YScIn$_{2}$ (Pmmm) by DFT (r2SCAN) → molecular-field ordering temperature 283 K, Curie–Weiss temperature 200 K, width of the magnon spectrum 720 meV
Y$_{12}$Co$_{6}$Te (Im$\bar{3}$) by DFT (r2SCAN) → molecular-field ordering temperature 331 K, Curie–Weiss temperature 331 K
FrVCl3 (P63/mmc) by r2SCAN+U+rVV10 → molecular-field ordering temperature 491 K, Curie–Weiss temperature -522 K, width of the magnon spectrum 82 meV, maximum magnon velocity 37 km s⁻¹
MgVO$_{3}$ (Cmcm) by r2SCAN+U → molecular-field ordering temperature 42 K, Curie–Weiss temperature 39 K, width of the magnon spectrum 44 meV, maximum magnon velocity 1.6 km s⁻¹